Calculated properties

r²SCAN run on Li1 Na1 Tl1 in Cmcm finished: density = 5.34 g/cm³, energy above competing phases = 55 meV/atom, cohesive energy = 1.74 eV/atom, states at Fermi level = 0.32 per eV per atom
r2SCAN+rVV10 run on K7 Rb5 Se6 in Amm2 finished: density = 3.05 g/cm³, energy above competing phases = 58 meV/atom, cohesive energy = 2.73 eV/atom
r²SCAN run on La1 Ni1 Si1 in I4₁md finished: density = 6.11 g/cm³, cohesive energy = 5.15 eV/atom, states at Fermi level = 0.81 per eV per atom
r2SCAN+rVV10 run on I2 Ir2 Li1 Y3 in R-3m finished: density = 7.31 g/cm³, energy above competing phases = 86 meV/atom, cohesive energy = 5.11 eV/atom
r²SCAN run on Au1 Ge1 Sc1 in F-43m finished: density = 8.62 g/cm³, energy above competing phases = 11 meV/atom, cohesive energy = 4.55 eV/atom
GGA-PBEsol run on C15 MgZn2 in Fd-3m finished: density = 5.38 g/cm³, states at Fermi level = 0.20 per eV per atom [measured: MgZn2 (η', distorted Ni2In (B8_2) type, P21/m): density 4.34 g/cm³ (density from lattice constants, precipitate in Al-Zn-Mg alloy, electron diffraction)]
r²SCAN run on Ba1 Pb2 Pd2 in P4/nmm finished: density = 9.68 g/cm³, cohesive energy = 3.77 eV/atom, states at Fermi level = 0.61 per eV per atom
r²SCAN run on KAg3S2 in P-3m1 finished: density = 4.31 g/cm³, energy above competing phases = 32 meV/atom, cohesive energy = 3.04 eV/atom